We ran r²SCAN+rVV10 on RuBrCl6 (space group C2/c) and found that its mean Bader charge (Ru) is 1.52 e, its mean Bader charge (Br) is 0.26 e and its mean Bader charge (Cl) is -0.30 e.
When NpAgBaO5 (space group C2/c) is calculated with r2SCAN, the nearest neighbours (Np–O) is 1.89 Å, the nearest neighbours (Ag–O) is 2.17 Å and the nearest neighbours (Ba–O) is 2.67 Å.
When W(110) on BeO(10−10) is calculated with r²SCAN+rVV10 with HSE06 band edges, the electron barrier is 5.24 eV.
We ran r2SCAN on Zr2Mg2C (space group R-3m) and found that its states at the Fermi level is 0.41 per eV per atom.
We ran r²SCAN+rVV10 on orthorhombic W2C(010) on top of orthorhombic MoP2(010) and found that its work of separation is 3.19 J/m² and its shortest distance across is 2.33 Å.
We ran r2SCAN on Rh5Sb (space group Cmmm) and found that its elastic constant (C11) is 342 GPa, its elastic constant (C12) is 200 GPa, its elastic constant (C13) is 191 GPa, its elastic constant (C22) is 333 GPa, its elastic constant (C23) is 190 GPa and its elastic constant (C33) is 346 GPa.
When Cs2CuHgF6 (space group I4/mmm) is calculated with r²SCAN+U, the energy above hull is 0.0 meV/atom, the density is 6.07 g/cm³ and the formation energy with spin-orbit coupling is -2.307 eV/atom.
We ran HSE06 on nitrogen substituting for oxygen (N_O) in BaGeOF4 (space group Pbcm) and found that its transition level above valence band (+1/0) is 0.93 eV, its transition level below conduction band (+1/0) is 5.35 eV, its transition level above valence band (0/-1) is 3.03 eV and its transition level below conduction band (0/-1) is 3.24 eV.
We ran HSE06 on Pt5PdGe2Si (space group Amm2) (remark: doubtful: the k-mesh, or the interpolation on it, may be too coarse) and found that its density of states within about 0.2 eV of the Fermi level is 0.190 states/eV per atom.
When NdTeCl (space group P4/nmm) (at 600 K) is calculated with r²SCAN+rVV10, the lattice thermal conductivity (a) is 2.4 W/(m K), the lattice thermal conductivity (b) is 2.4 W/(m K) and the lattice thermal conductivity (c) is 1.8 W/(m K).
When half-Heusler CoTiAs (space group F-43m) is calculated with LDA, the lowest optical phonon at the zone centre (negative if imaginary) is 266.1 cm⁻¹.
We ran r²SCAN+U on MnZn3O4 (space group Pmn21) (remark: the magnetic order is undecided) and found that its largest atomic moment is 4.06 μB, its magnetisation is 0.60 T and its lead of parallel spins over the best other order is 0.0 meV per magnetic atom.
When InCu6Y12 (space group Im-3) is calculated with r2SCAN, the shear modulus is 30.8 GPa, the Young's modulus is 78.5 GPa, the Poisson ratio is 0.28, the density is 5.37 g/cm³, the hydrostatic bulk modulus is 58.6 GPa and the universal anisotropy index is 0.01.
When LiPuH2Cl8 (space group P-1) is calculated with r²SCAN+rVV10 shifted to the HSE06 gap, the refractive index at long wavelengths is 1.87, the electronic permittivity is 3.51, the refractive index at 589 nm is 1.97, the birefringence at long wavelengths is 0.074, the birefringence at 589 nm is 0.077 and the onset of direct absorption at 1 per μm is 2.78 eV.
When lithium substituting for tin (Li_Sn) in K2NiF4-type SnBa2O4 (1 in 5) is calculated with r2SCAN (remark: doubtful), the substitution energy is 5.81 eV.
When a (100)-oriented surface of GaInAg2Te4 (space group I-4) is calculated with r²SCAN+rVV10 (remark: perhaps lowered by a distortion), the surface energy is 0.61 J/m2.
When AlPd2Ba5O11 (space group Pnma) is calculated with r2SCAN, the mean Bader charge (Ba) is 1.59 e, the mean Bader charge (Pd) is 1.49 e, the mean Bader charge (Al) is 2.54 e and the mean Bader charge (O) is -1.22 e.
We ran r2SCAN on a (010)-oriented surface of Ag2Te4O11 (space group P-1) (top layer 2 O, then O, from the bulk band edges) and found that its surface electron affinity is 4.44 eV.
We ran r²SCAN with HSE06 band edges on a strontium vacancy (V_Sr) in Sr2TeF2 (space group I4/mmm) (in the growth that favours it most) (remark: further charges may be stable) and found that its formation energy with Fermi level at valence band top (charge -1) is 1.86 eV and its formation energy with Fermi level at valence band top (charge -2) is 2.68 eV.
We ran r2SCAN on Os3Si7 (space group Im-3m) and found that its calculated band gap is 0.00 eV.
When Zn5Mg5Sr2 (space group Pmmm) is calculated with r2SCAN, the unscreened plasma energy of free electrons is 5.36 eV, the least unscreened plasma energy over polarisations is 4.68 eV, the lowest plasmon is 10.71 eV, the plasmonic quality −ε1/ε2 at 633 nm is 0.78, the sunlight absorbed by an opaque piece is 30 % and the daylight through a 10 nm film is 24 %.
When nitrogen substituting for germanium (N_Ge) in Ge5Si11 (space group P1) (site 1a at 0.0 0.87 0.37, in the growth that favours it most) is calculated with r²SCAN with HSE06 band edges, the formation energy with Fermi level in mid gap is 3.50 eV.
We ran PET-MAD-S 1.6 (machine-learned potential) on MgGaInO4 (space group R3m) (remark: without LO-TO splitting) and found that its highest zone-center phonon frequency is 668 cm-1.
When Li2GaAlSi2O8·2H2O (space group P21) is calculated with r2SCAN, the calculated band gap is 5.22 eV.